Simulation summary

- (010) Sc2PdCuAl4 surface (space group Amm2, no. 38), 10.3 Å thin film: DFT-HSE06 WF 4.25 eV
- (100) SrTiVO5 surface (space group C2/c, no. 15), O-terminated, with O and SrTiVO beneath: DFT-r2SCAN WF 3.89 eV
- (100) Mg2HfGa5 surface (space group I4/mmm, no. 139), 6.0 Å thin film: HISS WF 4.10 eV
- (100) NiGeAs surface (space group Pmn2_1, no. 31), spin-restricted: DFT-r2SCAN WF 4.73 eV
- Zr4Co2In4Sn (space group P2/m), (100) surface, ending in Sn over In: DFT-r2SCAN WF 4.59 eV
- ZrMoSi (space group Pnma), (210) surface: DFT-r2SCAN WF 4.32 eV
- SrScHfPt2, (100) film, about 9 Å thick, with Au for the outermost Pt: DFT-HSE06 WF 3.46 eV
- (100) TaMo2B2 surface (space group P4/mbm, no. 127): DFT-r2SCAN WF 4.43 eV